MACE-MPA-0+D3(BJ) (machine-learned potential) run on NaCaIn3P4 (P-43m) finished: volume of the unit cell (Z = 1) = 235.4 Å³, volume per atom = 26.16 Å³
DFT (LDA) run on chromium(II) bromide (CrBr2) (Cmc21) (remark: not the ground state) finished: cell volume = 289.0 Å³, number of formula units Z = 4
DFT-HSE06 run on La3Pd4Hg4 (Immm) finished: volume of the unit cell = 514.5 Å³, number of formula units Z = 2, volume per atom = 23.39 Å³
MEAM (force field) run on MnFeCo4Ni8 (Cm) finished: cell volume V (Z = 2) = 312.1 Å³, volume per atom = 11.15 Å³
DFT-PBEsol run on Mo3WO12 (P4) finished: unit cell volume = 215.4 Å³, number of formula units Z = 1
r²SCAN-L run on Ta2Mo3W (Cmmm) finished: unit-cell volume = 198.3 Å³, number of formula units Z = 2
DFT-r2SCAN run on MgAl2S4 (Fd-3m) finished: cell volume (Z = 8) = 1056 Å³, volume per atom = 18.85 Å³
rVV10 run on C20H16Br4FeS8Se8 (P-1) finished: unit cell volume (114 atoms) = 1782 Å³
DFT-HSE06 run on NaBePO4 (I-4) finished: unit-cell volume (14 atoms) = 157.4 Å³, volume per atom = 11.24 Å³
DFT-r2SCAN run on Ge5STe4 (R-3m) finished: unit-cell volume (hexagonal axes, 30 atoms) = 754.2 Å³
HISS run on Ca6Si2SO (C2/m) finished: unit cell volume = 485.9 Å³, number of formula units Z = 2
DFT-PBE run on AuCdSn8 (C222) finished: unit cell volume = 553.6 Å³, number of formula units Z = 2
DFT-PBE run on Fe4PbGe6 (I-42m) finished: unit cell volume = 348.9 Å³, number of atoms in the cell = 22
N12 run on SrVNiAs2 (I-4m2) finished: volume of the unit cell (10 atoms) = 184.4 Å³
DFT-PBEsol run on gallium (Ga) (R-3m) finished: cell volume V (hexagonal axes) = 159.5 Å³, number of atoms in the cell = 9, volume per atom = 17.72 Å³
DFT-r2SCAN run on CsGeSbBr6 (P312) finished: conventional cell volume = 373.3 Å³, number of formula units Z = 1, volume per atom = 41.48 Å³
DFT-r2SCAN run on Rh2Ni3 (Immm) finished: conventional cell volume (Z = 2) = 120.9 Å³
PET-OMat-S (machine-learned potential) run on Mn2IrCo2AuAl2 (P-4m2) finished: unit cell volume = 107.6 Å³, number of atoms in the cell = 8, volume per atom = 13.45 Å³
DFT-r2SCAN run on HfFe2Co2Al8 (C2/m) finished: volume of the unit cell (26 atoms) = 359.1 Å³
DFT-HSE06 run on BaBi2MgO6 (R3) finished: unit cell volume (hexagonal axes, Z = 3) = 426.9 Å³
DFT-r2SCAN run on Sc4PtIn12 (Im-3m) finished: unit-cell volume = 775.2 Å³, number of atoms in the cell = 34
DFT-r2SCAN run on ScPd2In7 (I4/mmm) finished: unit cell volume (20 atoms) = 442.3 Å³, volume per atom = 22.11 Å³
DFT-PBEsol run on Ta8Ru3Zn (P4/mmm) finished: cell volume = 194.6 Å³, number of formula units Z = 1
SevenNet-0 (machine-learned potential) run on BiRuTi2O6 (R3) finished: unit-cell volume (hexagonal axes, Z = 3) = 350.0 Å³
r²SCAN+rVV10 run on PbGa2Se2S2 (Cccm) finished: unit cell volume (Z = 4) = 688.8 Å³
DFT-HSE06 run on In4Ga3Sb3As4 (R3m) finished: cell volume V (hexagonal axes, 42 atoms) = 1209 Å³
MACE-MPA-0 (machine-learned potential) run on Ta2NbRu6Pt3 (C2/m) finished: cell volume = 364.6 Å³, number of formula units Z = 2
r²SCAN+D3(BJ) run on SbAs3Se8 (Cm) finished: unit cell volume (Z = 2) = 611.8 Å³
DFT-PBEsol run on cadmium oxide (CdO) (Fm-3m) finished: unit cell volume (8 atoms) = 104.0 Å³
DFT-r2SCAN run on Ti2ZnNi3Al2 (P-4m2) finished: cell volume V = 103.7 Å³, number of formula units Z = 1, volume per atom = 12.97 Å³
DFT-r2SCAN run on NbVCo (Amm2) finished: cell volume V = 334.3 Å³, number of atoms in the cell = 24
DFT-r2SCAN run on V5Si3 (I4/mcm) finished: unit-cell volume (Z = 4) = 410.9 Å³, volume per atom = 12.84 Å³